DFT results

Formula  Symmetry  Theory  Result
L21 ScNi2Al  -  r2SCAN meta-GGA  energy above the ground-state hull 0.0 meV/atom; cohesive energy Ec 4.85 eV atom⁻¹; N(EF) 0.54 per eV per atom; bare Sommerfeld coefficient 5.12 mJ/(mol K²); density ρ 5.80 g cm⁻³
Cu5Au6  Immm  r2SCAN meta-GGA  energy above the ground-state hull 31 meV/atom; cohesive energy Ec 3.66 eV atom⁻¹; N(EF) 0.30 per eV per atom; bare Sommerfeld coefficient 7.7 mJ/(mol K²); density ρ 14.8 g cm⁻³; heat of formation with spin-orbit effects included -0.032 eV atom⁻¹
BaRh2AsP  Cmcm  r2SCAN meta-GGA  energy above the ground-state hull 1 meV/atom; cohesive energy Ec 4.86 eV atom⁻¹; N(EF) 0.42 per eV per atom; bare Sommerfeld coefficient 4.95 mJ/(mol K²); density ρ 7.21 g cm⁻³
Zr2PtGa2  No. 127  r2SCAN meta-GGA  energy above the ground-state hull 19 meV/atom; cohesive energy Ec 5.47 eV atom⁻¹; N(EF) 0.33 per eV per atom; bare Sommerfeld coefficient 3.90 mJ/(mol K²); density ρ 9.63 g cm⁻³; heat of formation with spin-orbit effects included -0.917 eV atom⁻¹
LaIrZnAl  No. 160  r2SCAN meta-GGA  energy above the ground-state hull 68 meV/atom; cohesive energy Ec 4.72 eV atom⁻¹; N(EF) 0.48 per eV per atom; bare Sommerfeld coefficient 4.56 mJ/(mol K²); density ρ 8.30 g cm⁻³; heat of formation with spin-orbit effects included -0.680 eV atom⁻¹
Sc8C5  C2/m  r2SCAN meta-GGA  energy above the ground-state hull 60 meV/atom; cohesive energy Ec 5.96 eV atom⁻¹; N(EF) 0.35 per eV per atom; bare Sommerfeld coefficient 10.8 mJ/(mol K²); density ρ 3.29 g cm⁻³
Zr4Ni7Ge6  No. 229  r2SCAN meta-GGA  energy above the ground-state hull 60 meV/atom; cohesive energy Ec 5.25 eV atom⁻¹; N(EF) 0.72 per eV per atom; bare Sommerfeld coefficient 29.1 mJ/(mol K²); density ρ 8.16 g cm⁻³
PdPt4Cu4  I4/mmm  r2SCAN meta-GGA  energy above the ground-state hull 54 meV/atom; cohesive energy Ec 4.82 eV atom⁻¹; N(EF) 0.57 per eV per atom; bare Sommerfeld coefficient 12.06 mJ/(mol K²); density ρ 15.33 g cm⁻³; heat of formation with spin-orbit effects included -0.108 eV atom⁻¹
Ca2MnPd3Sb4  No. 115  r2SCAN meta-GGA  energy above the ground-state hull 48 meV/atom; cohesive energy Ec 3.70 eV atom⁻¹; N(EF) 0.38 per eV per atom; bare Sommerfeld coefficient 8.8 mJ/(mol K²); density ρ 6.87 g cm⁻³; heat of formation with spin-orbit effects included -0.709 eV atom⁻¹
CdTi4ON2  No. 187  r2SCAN meta-GGA  energy above the ground-state hull 32 meV/atom; cohesive energy Ec 5.75 eV atom⁻¹; N(EF) 0.47 per eV per atom; bare Sommerfeld coefficient 8.96 mJ/(mol K²); density ρ 6.06 g cm⁻³
Ba8AgN2  No. 12  r²SCAN+rVV10  energy above the ground-state hull 56 meV/atom; cohesive energy Ec 3.12 eV atom⁻¹; N(EF) 0.62 per eV per atom; bare Sommerfeld coefficient 16.2 mJ/(mol K²); density ρ 3.56 g cm⁻³
LaY2Au2  No. 127  r2SCAN meta-GGA  energy above the ground-state hull 73 meV/atom; cohesive energy Ec 4.52 eV atom⁻¹; N(EF) 1.06 per eV per atom; bare Sommerfeld coefficient 12.50 mJ/(mol K²); density ρ 8.93 g cm⁻³; heat of formation with spin-orbit effects included -0.744 eV atom⁻¹
Ca2In2Bi3  C2/m  r²SCAN+rVV10  energy above the ground-state hull 84 meV/atom; cohesive energy Ec 2.98 eV atom⁻¹; N(EF) 0.22 per eV per atom; bare Sommerfeld coefficient 3.64 mJ/(mol K²); density ρ 6.76 g cm⁻³; heat of formation with spin-orbit effects included -0.492 eV atom⁻¹
Y5AgAl4  No. 123  r2SCAN meta-GGA  energy above the ground-state hull 33 meV/atom; cohesive energy Ec 4.20 eV atom⁻¹; N(EF) 0.52 per eV per atom; bare Sommerfeld coefficient 12.4 mJ/(mol K²); density ρ 4.66 g cm⁻³
SrCa3Cu4  No. 156  r²SCAN+rVV10  energy above the ground-state hull 13 meV/atom; cohesive energy Ec 3.20 eV atom⁻¹; N(EF) 0.46 per eV per atom; bare Sommerfeld coefficient 8.64 mJ/(mol K²); density ρ 3.52 g cm⁻³
ScHf4N5  I4/m  r2SCAN meta-GGA  energy above the ground-state hull 10 meV/atom; cohesive energy Ec 7.33 eV atom⁻¹; N(EF) 0.27 per eV per atom; bare Sommerfeld coefficient 6.5 mJ/(mol K²); density ρ 11.95 g cm⁻³; heat of formation with spin-orbit effects included -1.980 eV atom⁻¹
Ga7Sn6  R-3m  r2SCAN meta-GGA  energy above the ground-state hull 205 meV/atom; cohesive energy Ec 2.83 eV atom⁻¹; N(EF) 0.39 per eV per atom; bare Sommerfeld coefficient 12.0 mJ/(mol K²); density ρ 6.74 g cm⁻³; heat of formation with spin-orbit effects included 0.208 eV atom⁻¹
TiPdPtGa  No. 119  r2SCAN meta-GGA  energy above the ground-state hull 42 meV/atom; cohesive energy Ec 5.12 eV atom⁻¹; N(EF) 0.31 per eV per atom; bare Sommerfeld coefficient 2.92 mJ/(mol K²); density ρ 11.66 g cm⁻³; heat of formation with spin-orbit effects included -0.782 eV atom⁻¹
Sc4Rh2Pt  R-3m  r2SCAN meta-GGA  energy above the ground-state hull 78 meV/atom; cohesive energy Ec 5.65 eV atom⁻¹; N(EF) 0.51 per eV per atom; bare Sommerfeld coefficient 8.47 mJ/(mol K²); density ρ 7.32 g cm⁻³; heat of formation with spin-orbit effects included -0.978 eV atom⁻¹
Ba2Zn  I4/mmm  r²SCAN+rVV10  energy above the ground-state hull 0.0 meV/atom; cohesive energy Ec 2.19 eV atom⁻¹; N(EF) 1.07 per eV per atom; bare Sommerfeld coefficient 7.59 mJ/(mol K²); density ρ 4.44 g cm⁻³
Hf3GeCN  P-3m1  r2SCAN meta-GGA  energy above the ground-state hull 88 meV/atom; cohesive energy Ec 7.08 eV atom⁻¹; N(EF) 0.27 per eV per atom; bare Sommerfeld coefficient 3.84 mJ/(mol K²); density ρ 12.26 g cm⁻³; heat of formation with spin-orbit effects included -1.187 eV atom⁻¹
Mg12Ag6Al  No. 148  r2SCAN meta-GGA  energy above the ground-state hull 74 meV/atom; cohesive energy Ec 2.26 eV atom⁻¹; N(EF) 0.31 per eV per atom; bare Sommerfeld coefficient 13.7 mJ/(mol K²); density ρ 4.40 g cm⁻³
V12Al3Sn  Pmmm  r2SCAN meta-GGA  energy above the ground-state hull 86 meV/atom; cohesive energy Ec 4.54 eV atom⁻¹; N(EF) 1.04 per eV per atom; bare Sommerfeld coefficient 39.2 mJ/(mol K²); density ρ 5.89 g cm⁻³; heat of formation with spin-orbit effects included -0.160 eV atom⁻¹
Ca4AgIn  No. 11  r2SCAN meta-GGA  energy above the ground-state hull 70 meV/atom; cohesive energy Ec 2.57 eV atom⁻¹; N(EF) 0.67 per eV per atom; bare Sommerfeld coefficient 9.54 mJ/(mol K²); density ρ 3.37 g cm⁻³
Ti2CrAg  No. 123  r2SCAN meta-GGA  energy above the ground-state hull 76 meV/atom; cohesive energy Ec 3.89 eV atom⁻¹; N(EF) 0.62 per eV per atom; bare Sommerfeld coefficient 5.88 mJ/(mol K²); density ρ 6.60 g cm⁻³
Hf4InN  P2/m  r2SCAN meta-GGA  energy above the ground-state hull 70 meV/atom; cohesive energy Ec 6.18 eV atom⁻¹; N(EF) 0.42 per eV per atom; bare Sommerfeld coefficient 5.88 mJ/(mol K²); density ρ 12.45 g cm⁻³; heat of formation with spin-orbit effects included -0.741 eV atom⁻¹
La3NiPt2Sn3  No. 189  r2SCAN meta-GGA  energy above the ground-state hull 0.0 meV/atom; cohesive energy Ec 5.19 eV atom⁻¹; N(EF) 0.32 per eV per atom; bare Sommerfeld coefficient 6.84 mJ/(mol K²); density ρ 9.64 g cm⁻³; heat of formation with spin-orbit effects included -1.002 eV atom⁻¹
Hf3PdN  No. 63  r2SCAN meta-GGA  energy above the ground-state hull 0.0 meV/atom; cohesive energy Ec 6.74 eV atom⁻¹; N(EF) 0.43 per eV per atom; bare Sommerfeld coefficient 5.10 mJ/(mol K²); density ρ 13.25 g cm⁻³; heat of formation with spin-orbit effects included -1.149 eV atom⁻¹
MgCoRhGe  F-43m  r2SCAN meta-GGA  energy above the ground-state hull 126 meV/atom; cohesive energy Ec 4.27 eV atom⁻¹; N(EF) 0.23 per eV per atom; bare Sommerfeld coefficient 2.16 mJ/(mol K²); density ρ 8.09 g cm⁻³
ZrTiZn6  No. 187  r2SCAN meta-GGA  energy above the ground-state hull 36 meV/atom; cohesive energy Ec 2.65 eV atom⁻¹; N(EF) 0.53 per eV per atom; bare Sommerfeld coefficient 10.08 mJ/(mol K²); density ρ 7.22 g cm⁻³
Sr2Au3GaAl4  No. 115  r2SCAN meta-GGA  energy above the ground-state hull 7 meV/atom; cohesive energy Ec 3.75 eV atom⁻¹; N(EF) 0.42 per eV per atom; bare Sommerfeld coefficient 10.0 mJ/(mol K²); density ρ 7.41 g cm⁻³; heat of formation with spin-orbit effects included -0.662 eV atom⁻¹
La2Zn3Ge  Pmm2  r2SCAN meta-GGA  energy above the ground-state hull 32 meV/atom; cohesive energy Ec 3.27 eV atom⁻¹; N(EF) 0.66 per eV per atom; bare Sommerfeld coefficient 9.30 mJ/(mol K²); density ρ 6.45 g cm⁻³